RPBE predicts that Zr2AlC MAX phase(0001) [P63/mmc] (remark: on the Zr side of (0001), next to Zr) has a DFT-RPBE CH4 dissociation barrier starting from the gas-phase molecule of 0.717 eV, a RPBE transition-state energy for CH4 dissociation of 0.72 eV and a RPBE dissociative adsorption energy of CH4 (adjacent fragments) of -1.72 eV.